First-principles data

DFT-PBEsol run on monoclinic Zr3Ir6Fe2Co (C2/m, #12) finished: theoretical bandgap = 0.00 eV
r²SCAN+U and HSE06 run on BaDyFe4O7 (P1) (remark: signs depend on the cell's orientation) finished: piezoelectric coefficient d31 = 7.4 pC/N, piezoelectric coefficient d32 = -7.5 pC/N, piezoelectric coefficient d33 = -0.9 pC/N, piezoelectric coefficient d34 = 2.9 pC/N, piezoelectric coefficient d35 = 2.0 pC/N, piezoelectric coefficient d36 = -5.9 pC/N
r²SCAN+rVV10 run on Cs2Li2TiS4 (P42/mcm) finished: bulk modulus B0 = 24 GPa
DFT (r2SCAN) run on CsTi3O6 (C2/m) finished: volumetric mass density = 4.19 g/cm^3, ΔE vs. competing phases = 5 meV per atom, atomisation energy per atom = 6.30 eV/atom, Fermi-level density of states = 0.37 per eV per atom
rev-vdW-DF2 run on Pd2CuAs (Fm-3m), neutral Cu-on-As antisite, 32-atom cell finished: density of states N(E) averaged over approximately EF ± 0.4 eV = 0.466 states/eV per atom
r²SCAN+rVV10 shifted to the HSE06 gap run on tetragonal FrLiCdS2 (I-4m2, #119) finished: refractive index extrapolated to infinite wavelength = 2.12, electronic part of the relative permittivity (εel) = 4.49, RI at 589 nm = 2.21, long-wavelength birefringence = 0.041, birefringence at 589 nm = 0.048, Abbe's number = 15
DFT (r2SCAN) run on rhombohedral NaBiS2 (R-3m, #166) finished: main component Vzz of the EFG tensor at Na = -0.101 ×10²¹ V/m², EFG asymmetry parameter η at the Na site = 0.00, magnitude of the Na quadrupole coupling constant = 0.255 MHz, highest nuclear quadrupole resonance frequency of sodium = 0.128 MHz, main component Vzz of the EFG tensor at Bi = 3.37 ×10²¹ V/m², EFG asymmetry parameter η at the Bi site = 0.00
DFT (r2SCAN) run on orthorhombic Cu2CdSiSe2S2 (Fmm2, #42) finished: αe = 0.354, stabilisation energy of the electron polaron = 9.8 meV, electron polaron mass = 0.18 m0, Fröhlich electron-phonon coupling parameter for holes = 0.736, polaron binding energy for holes = 20 meV, effective longitudinal optical phonon frequency = 27 meV